DFT results

Compound; Symmetry; Functional; Result
InI2; Pnna; HSEsol; "unit cell volume (24 atoms) 1008 Å³; volume per atom 41.99 Å³"
Si2CGe; Pmn21; PET-OMAD-S (machine-learned potential); "unit cell volume 117.4 Å³; number of atoms in the cell 8"
Y3GaSe4S2; P1; r2SCAN; unit cell volume (20 atoms) 501.2 Å³
Sc2CBi; P63/mmc; r2SCAN; unit cell volume (8 atoms) 150.5 Å³
Si2CO6; I41/a; r2SCAN+rVV10; "unit cell volume 954.7 Å³; number of formula units Z 8; volume per atom 13.26 Å³"
Sn2CN4; Aea2; vdW-DF2; "unit cell volume 559.9 Å³; number of atoms in the cell 28; volume per atom 20.00 Å³"
ordered CdSe0.5S0.5; P-4m2; vdW-DF2; "unit cell volume 120.3 Å³; number of atoms in the cell 4"
Li2H2SeO5; P21; PBEsol; "unit cell volume 224.8 Å³; number of atoms in the cell 20"
Br; I4/mmm; LDA; unit cell volume (2 atoms) 52.50 Å³
zinc-blende MgTe; -; PBEsol; "unit cell volume (8 atoms) 266.9 Å³; volume per atom 33.37 Å³"
FeNiGe2; Pmc21; PET-OMat-S (machine-learned potential); "unit cell volume 107.4 Å³; number of atoms in the cell 8"
LaNbO4; C2/m; r2SCAN; unit cell volume (Z = 4) 402.8 Å³